First-principles data

We ran r2SCAN+rVV10 on ZnIn22SnO32 (R3m) (remark: only rough, in a semimetal) and found that its ratio of the second-greatest to the greatest of the three principal plasma energies is 1.
We ran r2SCAN on Y3Ge7 (#65) and found that its ratio of the second-greatest to the greatest of the three principal plasma energies is 0.87, its share of sunlight that a flat surface absorbs is 33 %, its transmittance of daylight through a film 10 nm thick is 18 %, its plasmonic quality −ε1/ε2 at 633 nm is 0.30, its reflectance at 633 nm is 65 % and its contrast of the reflectance between polarisations at 633 nm is 14 points.
When MnSn2Sb3Te2 (#166) is calculated with r2SCAN, the ratio of the second-greatest to the greatest of the three principal plasma energies is 1, the share of sunlight that a flat surface absorbs is 27 %, the transmittance of daylight through a film 10 nm thick is 10 %, the plasmonic quality −ε1/ε2 at 633 nm is 0.55, the reflectance at 633 nm is 75 % and the contrast of the reflectance between polarisations at 633 nm is 5 points.
We ran r2SCAN on Zr8C3N4 (#12) and found that its ratio of the second-greatest to the greatest of the three principal plasma energies is 0.93, its share of sunlight that a flat surface absorbs is 45 %, its transmittance of daylight through a film 200 nm thick is 0.00 %, its plasmonic quality −ε1/ε2 at 555 nm is 0.35, its reflectance at 555 nm is 53 % and its contrast of the reflectance between polarisations at 555 nm is 2 points.